## Ca3Ga3NbSi2O14 [P321]
r2SCAN shifted to the HSE06 gap results
refractive index for 589 nm light polarised normal to the c axis: 1.81
n (E ∥ c, λ = 589 nm): 1.87

## rhombohedral K₄Y₃US₈ (potassium yttrium uranium sulfide) [R3̄m]
r2SCAN+rVV10 shifted to the HSE06 gap results
refractive index for 589 nm light polarised normal to the c axis: 1.95
n (E ∥ c, λ = 589 nm): 2.06

## Li5Ni3Mn2O10 [P-1]
r2SCAN+U shifted to the HSE06 gap results
RI at 589 nm (vibration direction 37° from a): 0.71
n (λ = 589 nm, E at 34° to b): 2.32
refractive index at 589 nm at 45° to the c axis: 2.42

## rhombohedral Tl₂SrCaBr₆ (thallium strontium calcium bromide) [R3]
r2SCAN shifted to the HSE06 gap+SOC results
refractive index for 589 nm light polarised normal to the c axis: 1.96
n (E ∥ c, λ = 589 nm): 1.91

## monoclinic C₆H₁₅CdN₉O₃ [Cc]
r2SCAN+rVV10 shifted to the HSE06 gap results
RI at 589 nm (vibration direction 26° from a): 1.58
real part of the refractive index for E ∥ b at 589 nm: 1.71
refractive index at 589 nm at 35° to the c axis: 1.72

## orthorhombic Ba₄PdTaO₈ (barium palladium tantalum oxide) [Cmmm]
r2SCAN shifted to the HSE06 gap results
refractive index n_a at 589 nm: 2.56
real part of the refractive index for E ∥ b at 589 nm: 2.26
n (E ∥ c, λ = 589 nm): 2.55

## orthorhombic LiTlCe₂S₄ (lithium thallium cerium sulfide) [Cmcm]
r2SCAN+rVV10 shifted to the HSE06 gap results
refractive index n_a at 589 nm: 2.30
real part of the refractive index for E ∥ b at 589 nm: 2.29
n (E ∥ c, λ = 589 nm): 2.26

## trigonal IrSCl [P3m1]
r2SCAN shifted to the HSE06 gap+SOC results
refractive index for 589 nm light polarised normal to the c axis: 3.41
n (E ∥ c, λ = 589 nm): 2.66

## monoclinic trizinc diarsenate [C2/c]
r2SCAN shifted to the HSE06 gap results
refractive index at 589 nm at 27° to the c axis: 1.74
real part of the refractive index for E ∥ b at 589 nm: 1.76
RI at 589 nm (vibration direction 45° from a): 1.76

## monoclinic C₇H₁₄O₆P₂ [C2/c]
r2SCAN+rVV10 shifted to the HSE06 gap results
refractive index at 589 nm at 41° to the c axis: 1.56
real part of the refractive index for E ∥ b at 589 nm: 1.57
RI at 589 nm (vibration direction 36° from a): 1.59

## monoclinic SnOF₂ [P2₁]
r2SCAN shifted to the HSE06 gap results
refractive index at 589 nm at 30° to the c axis: 1.71
RI at 589 nm (vibration direction 19° from a): 1.77
real part of the refractive index for E ∥ b at 589 nm: 1.77

## Na6OTe2 [P-3m1]
r2SCAN shifted to the HSE06 gap results
refractive index for 589 nm light polarised normal to the c axis: 2.27
n (E ∥ c, λ = 589 nm): 2.29

## monoclinic Gd(SH)S [P2₁/m]
r2SCAN shifted to the HSE06 gap results
refractive index approximately perpendicular to (001) at a wavelength of 589 nm: 2.38
real part of the refractive index for E ∥ b at 589 nm: 2.42
RI at 589 nm (vibration direction 3° from a): 2.49

## tetragonal Ti₂OsPdSb₂ (titanium osmium palladium antimonide) [I4̄2d]
r2SCAN shifted to the HSE06 gap results
refractive index for 589 nm light polarised normal to the c axis: 5.39
n (E ∥ c, λ = 589 nm): 5.93

## trigonal TlCeMgCl₆ (thallium cerium magnesium chloride) [P3̄1c]
r2SCAN+U shifted to the HSE06 gap results
refractive index for 589 nm light polarised normal to the c axis: 1.66
n (E ∥ c, λ = 589 nm): 1.65

## orthorhombic WCr₂Si₆ (tungsten chromium silicide) [C222]
r2SCAN shifted to the HSE06 gap results
refractive index n_a at 589 nm: 6.53
real part of the refractive index for E ∥ b at 589 nm: 6.98
n (E ∥ c, λ = 589 nm): 5.18